DFT results

With HSE06+BSE, we obtain for NaCdPO4 (I-4) (+3% biaxial strain in the (100) plane, other dimensions held) a ground-state direct-exciton binding energy of 1.224 eV, an energy of the first bright exciton of 4.240 eV and a n at 589 nm including e–h interaction of 1.666.
With r2SCAN, we obtain for GeRh<sub>2</sub>Ta (Cmcm) a theoretical VBM–CBM gap of 0.00 eV.